We ran PBEsol on HSE06 bands on conduction-band electrons in tetragonal CaPdF4 (space group I4/mcm) (remark: The power factor isn't converged with the carriers' mesh of wavevectors; At their thermal speed the carriers would travel less than 0.5 nm between collisions, so transport in bands, which the calculation assumes, doesn't hold) and found that its conductivity effective mass m*a (300 K) is 3.4 mₑ and its transport effective mass in the c direction at 300 K is 1.1 mₑ. When conduction-band electrons in tetragonal BaO2 (space group I4/mmm) is calculated with PBEsol on HSE06 bands, the conductivity effective mass m*a (300 K) is 0.43 mₑ and the transport effective mass in the c direction at 300 K is 1.5 mₑ.